TaRu2Ag (space group Fm-3m) | PBE | volume of the unit cell: 251.3 Å³ | number of atoms in the cell: 16
Co5 Mn6 Ni1 (space group #71) | MEAM (force field) | volume of the conventional unit cell (Z = 2): 273.7 Å³ | volume per atom: 11.40 Å³
Ag1 Cd1 (space group #221) | TPSS | volume of the unit cell: 37.34 Å³ | number of atoms in the cell: 2 | volume per atom: 18.67 Å³
Ac2 Pa1 S6 Tl2 (space group #12) | r2SCAN+rVV10 | unit cell volume (Z = 2): 701.6 Å³
Ag1 Ba5 (space group #123) | PET-MAD-S 1.6 (machine-learned potential) | volume of the conventional unit cell: 316.6 Å³ | number of formula units Z: 1 | volume per atom: 52.77 Å³
γ-trititanium pentoxide | r2SCAN | unit cell volume: 341.8 Å³ | number of formula units Z: 4 | volume per atom: 10.68 Å³
Ca1 In2 Sb1 (space group #123) | WC | volume of the unit cell (4 atoms): 105.7 Å³
Cs1 Ge1 Sb1 (space group #156) | r2SCAN | unit-cell volume: 109.0 Å³ | number of formula units Z: 1
F2 Na3 Sb1 (space group #164) | r2SCAN | unit cell volume: 100.4 Å³ | number of formula units Z: 1
MnNiCu5 (space group Cm) | PBEsol (remark: not the ground state) | volume of the unit cell: 159.6 Å³ | number of formula units Z: 2 | volume per atom: 11.40 Å³
Ba6Sb2PI3 (space group C2/m) | r2SCAN+rVV10 | volume of the unit cell (24 atoms): 1043 Å³ | volume per atom: 43.47 Å³
Lu3Pd2Ga9 (space group Immm) | PBEsol | volume of the unit cell: 477.4 Å³ | number of atoms in the cell: 28
Ca1 Ni1 O4 Sc1 (space group #14) | r2SCAN+U | unit cell volume: 322.3 Å³ | number of atoms in the cell: 28
HgCd3STe3 (space group R3m) | r2SCAN+rVV10 | cell volume V (hexagonal axes): 770.3 Å³ | number of formula units Z: 3
Cd3 O2 S1 (space group #9) | MACE-MPA-0+D3(BJ) (machine-learned potential) | volume of the unit cell: 454.1 Å³ | number of atoms in the cell: 24
Ir1 P2 S7 Tl1 (space group #5) | r2SCAN | unit cell volume: 523.8 Å³ | number of formula units Z: 2